According to MS0, ordered NbAs0.125P0.875 (Cmm2) has a conventional cell volume of 512.1 Å³, a number of atoms in the cell of 32 and a volume per atom of 16.00 Å³. At the LDA level, YScV2O8 (I-4) shows a conventional cell volume (Z = 2) of 254.7 Å³. According to EAM (force field), intermetallic Co2Ni (I4/mcm) has a conventional cell volume of 141.0 Å³ and a number of formula units Z of 4. At the r²SCAN+rVV10 level, intermetallic Mg2Rh (I4/mmm) shows a conventional cell volume (6 atoms) of 100.1 Å³. At the r²SCAN level, silver gold aluminum oxide (AgAuAl2O4) (R-3m) shows a conventional cell volume (hexagonal axes) of 265.7 Å³, a number of atoms in the cell of 24 and a volume per atom of 11.07 Å³. At the r²SCAN+rVV10 level, Zr3Al (Pm-3m) shows a conventional cell volume of 83.12 Å³, a number of atoms in the cell of 4 and a volume per atom of 20.78 Å³. At the PBEsol level, LuYInGa (P4mm) shows a conventional cell volume (Z = 1) of 91.51 Å³. According to rSCAN, intermetallic Ti3Rh (Fm-3m) (remark: not the ground state) has a conventional cell volume (Z = 4) of 251.7 Å³ and a volume per atom of 15.73 Å³. At the PBEsol+D3 level, C2H4As4 (Cc) shows a conventional cell volume of 595.5 Å³ and a number of formula units Z of 4. According to PBEsol, InSb2S4Cl (C2/m) has a conventional cell volume (Z = 4) of 760.6 Å³ and a volume per atom of 23.77 Å³. At the r²SCAN level, Ca3Zn2O5 (P3m1) shows a conventional cell volume of 1041 Å³ and a number of formula units Z of 8. According to r²SCAN+rVV10, C10H6Cl6CuN2 (C2/c) has a conventional cell volume (Z = 4) of 1425 Å³. At the r²SCAN+D4 level, Ga5PN2Sb2 (R3m) shows a conventional cell volume (hexagonal axes, Z = 3) of 580.7 Å³ and a volume per atom of 19.36 Å³. According to LDA, ordered W0.75Mo0.25Se2 (P-6m2) has a conventional cell volume (12 atoms) of 234.7 Å³. According to PET-OMat-S (machine-learned potential), HgCdSeTe (R3m) has a conventional cell volume (hexagonal axes) of 319.7 Å³, a number of formula units Z of 3 and a volume per atom of 26.64 Å³. According to LDA, CaNbNO2 (P4mm) has a conventional cell volume (5 atoms) of 64.80 Å³. According to r²SCAN+rVV10, In3AlAs4 (P-43m) has a conventional cell volume (8 atoms) of 213.2 Å³ and a volume per atom of 26.65 Å³. According to r²SCAN+rVV10, TlGeAsTe (Pmn2_1) has a conventional cell volume of 231.4 Å³, a number of atoms in the cell of 8 and a volume per atom of 28.92 Å³. According to r²SCAN, intermetallic Pd5In (P4/mmm) has a conventional cell volume of 94.60 Å³ and a number of atoms in the cell of 6. According to PBEsol, SnSeTe (C2/m) has a conventional cell volume (Z = 4) of 328.3 Å³. According to MACE-MPA-0 (machine-learned potential), ordered Mg0.25Zn0.5Hg0.25S0.25Te0.75 (Pm) has a conventional cell volume of 241.5 Å³ and a number of atoms in the cell of 8. At the PBE level, B2 ScAl (Pm-3m) shows a conventional cell volume (Z = 1) of 38.67 Å³. According to PBEsol, RuRh (P-6m2) has a conventional cell volume (2 atoms) of 26.92 Å³. According to r²SCAN, CuAl2-type Zr2Ni has a conventional cell volume of 219.5 Å³ and a number of atoms in the cell of 12.